First-principles data

With r²SCAN, we obtain for Mg2Ir5PtB2 (space group P4/mbm) a colour CIELAB (L*) of 80, a colour CIELAB (a*) of -1, a colour CIELAB (b*) of 4 and a colour CIELAB (C*) of 4. With r²SCAN+rVV10 with HSE06 band edges, we obtain for P-3m1 SnS2(0001) on R-3 In6WO12(0001) a valence offset (film less substrate) of 0.40 eV and a conduction offset (film less substrate) of -1.04 eV. With MS0, we obtain for MgHg2Zn2Te5 (space group R3m) (remark: doubtful: it includes the strain energy of another functional's geometry) an energy of formation of -0.45 eV/atom. Calculations on Cs on Ag's site in CsAgCl2 (space group Cmcm) (in the growth that favours it most) with r²SCAN+rVV10 with HSE06 band edges yield a formation energy with Fermi level at valence band top (charge +1) of 0.77 eV and a formation energy with Fermi level at valence band top (charge 0) of 1.45 eV. With r²SCAN+U+rVV10, we obtain for FeF4 (space group P21/c) a largest spin moment within a sphere of 3.18 μB and a best other order less best altermagnet of -0.7 meV per magnetic atom. With r²SCAN with spin–orbit coupling, we obtain for n-type conduction in Cu3TaTeSe2S (space group Cm) a highest power factor over relaxation time (300 K) of 15 ×10¹⁰ W/(m K² s), a highest power factor over relaxation time (600 K) of 28 ×10¹⁰ W/(m K² s) and a highest power factor over relaxation time (900 K) of 33 ×10¹⁰ W/(m K² s). Calculations on SbS (space group P-3m1) with rVV10 yield a volume of 26.5 Å³/atom. With HSE06@PBE, we obtain for RbLiSe (space group P4/nmm) (on the lattice of KLiSe) a computed smallest direct gap of 3.830 eV. With r²SCAN+rVV10, we obtain for PuBr3·6H2O (space group P2/c) an energy above hull of 0.0 meV/atom, a cohesive energy of 3.68 eV/atom, a density of 3.62 g/cm³ and a formation energy with spin-orbit coupling of -1.256 eV/atom. Experiment gives it a density of 3.47 g/cm³ (298 K, X-ray). Calculations on Cs4La3PuO8 (space group R-3m) with r²SCAN yield a computed band gap of 0.13 eV. With r²SCAN, we obtain for BaSr2Pt (space group Cc) an elastic constant (C44) of 11.0 GPa, an elastic constant (C55) of 10.9 GPa, an elastic constant (C66) of 10.2 GPa, an elastic constant (C15) of 2.7 GPa, an elastic constant (C25) of -2.8 GPa and an elastic constant (C35) of 0.0 GPa. With r²SCAN+U, we obtain for TlGaUBr6 (space group P-31c) a site moments (U) of 1.97 μB. Calculations on SrMgIn2 (space group Pnma) with r²SCAN yield a resistivity times mean free path along worst axis of 46.8 ×10⁻¹⁶ Ω m². Calculations on Si2C3H6Cl4 (space group P-1) with HSE yield a computed band gap of 6.58 eV. Calculations on TaWNiCu (space group Pmmm) with r²SCAN+rVV10 yield a computed band gap of 0.00 eV. Calculations on wolframite-type MgWO4 with r²SCAN yield an energy above hull of 0.0 meV/atom, a cohesive energy of 6.16 eV/atom, a density of 6.89 g/cm³ and a formation energy with spin-orbit coupling of -2.645 eV/atom. Experimentally, it has a density of 6.89 g/cm³ and a formation enthalpy of -1518 kJ/mol. Calculations on ordered Hg0.75Zn0.25S0.25Te0.75 (space group R3m) (+1.2% equibiaxial strain in (11-20)) with r²SCAN yield a volume of 31.5 Å³/atom. Calculations on S substituting for O in Sc3InO (space group R-3m) (1 in 7) with r²SCAN yield a density of states within about 0.4 eV of the Fermi level of 0.702 states/eV per atom. Calculations on amorphous C83Si10N7 (ρ = 3.096 g/cm³) with r²SCAN+rVV10 (remark: a learned potential made the glass; the glass is under strong stress; this method failed its lab check; its conductivities tend to be low) yield a Allen-Feldman thermal conductivity (600 K) of 2.53 W/(m K). With r²SCAN, we obtain for Cd2ZnTe3 (space group P3m1) a volume of 32.7 Å³/atom. With r²SCAN, we obtain for Ag2GeTeO6 (space group R3) a volume of 12.9 Å³/atom. Calculations on Ca6Rh2Au (space group Immm) with r²SCAN yield a magnetisation of 0.020 T and a spin polarisation at Fermi level of 14 %. With r²SCAN+U, we obtain for NiGaCrO4 (space group Imma) a net moment of 0.00 μB/atom. With r²SCAN+rVV10, we obtain for a Sr3SiO5(100) (P4/ncc)/La2O3(0001) (P-3m1) stack a work of separation of 0.88 J/m², a shortest distance across of 2.36 Å and an interface dipole of -1.41 eV. With r²SCAN+rVV10, we obtain for Cr(110) on TiO2-ended BaTiO3(001) (cubic perovskite structure) (remark: this method failed a lab check: a work of adhesion's change between two substrates) a work of separation of 2.21 J/m², a work of adhesion (at most twice the metal's surface energy) of 2.21 J/m² and a contact angle of 107 degrees. With HSE, we obtain for FeAsO4(100) surface (space group Pmn21) (5.8 Å thick film) (remark: not the ground state) a surface electron affinity of 5.73 eV. With r²SCAN+rVV10, we obtain for SrSb2O4 (space group C2/m) (T = 600 K) a median free path (heat carriers) of 9.5 nm, a median speed (heat carriers) of 2.2 km/s and a median lifetime (heat carriers) of 3.8 ps. Calculations on Ag2InF5 (space group Cmcm) (+1% biaxial strain in the (010) plane) with r²SCAN yield a lattice constant a of 4.274 Å, a lattice constant b of 12.48 Å, a lattice constant c of 10.48 Å, a density of 5.059 g/cm³, a mean distance to the nearest neighbour of 2.134 Å and a shortest distance from F to its first shell of neighbours of 2.042 Å. Calculations on CsGdSiS4 (space group P212121) (at 300 K) with r²SCAN+rVV10 yield a lattice thermal conductivity of 1.0 W/(m K), an isotopically pure lattice thermal conductivity of 1.0 W/(m K), a lattice thermal conductivity in 100 nm grains of 0.83 W/(m K), a lattice thermal diffusivity of 0.74 mm²/s, an isochoric heat capacity of 1.38 MJ/(m³ K) and a heat capacity weighted anharmonic linewidth percent of frequency of 2.0. Calculations on AlOF (space group Pmn21) with r²SCAN yield an energy of formation of -3.47 eV/atom. With r²SCAN, we obtain for the inner-shell 2p electrons of Ga atoms in La4Ga6O15 (space group Ima2) (reference: gallium, in space group 64) a binding energy from the valence band top of 1115.43 eV, a binding energy shift of -0.97 eV, an initial state part of the shift of -3.06 eV and a screening part of the shift of 2.08 eV. With r²SCAN+rVV10, we obtain for Fr2AuBr (space group R-3m) a computed least direct gap of 3.13 eV, a computed band gap with spin-orbit coupling of 2.72 eV and a computed least direct gap with spin-orbit coupling of 3.01 eV.